First-principles data

We ran r2SCAN+U on Y6GeV5O24 (P-1) and found that its unit cell volume (Z = 2) is 961.9 Å³. We ran PET-OMat-S (machine-learned potential) on ordered Co$_{2}$Si$_{0.5}$Ge$_{0.5}$ (Pmc2$_{1}$) and found that its volume of the conventional unit cell is 133.5 Å³ and its number of atoms in the cell is 12. We ran r2SCAN+rVV10 on O$_{5}$TeW (P2$_{1}$) and found that its volume of the unit cell (14 atoms) is 204.7 Å³. When As$_{3}$C$_{14}$Cs$_{2}$ (P-1) is calculated with r2SCAN+rVV10, the unit cell volume (Z = 4) is 1436 Å³.